At the r²SCAN+U level, monoclinic In2CrO3 (space group No. 8) shows a ρ of 6.24 g/cc, a decomposition energy (negative if stable) of 147 meV atom⁻¹ and a DOS at E_F of 0.06 per eV per atom.

According to DFT (r2SCAN), monoclinic NaSbS2 has a ρ of 3.56 g/cc, a decomposition energy (negative if stable) of -55 meV atom⁻¹ and a cohesive energy per atom of 3.19 eV atom⁻¹. In experiments on NaSbS2 (β, NaCl type, high-temperature modification, Fm-3m), the density is 3.6 g/cm³ (X-ray density).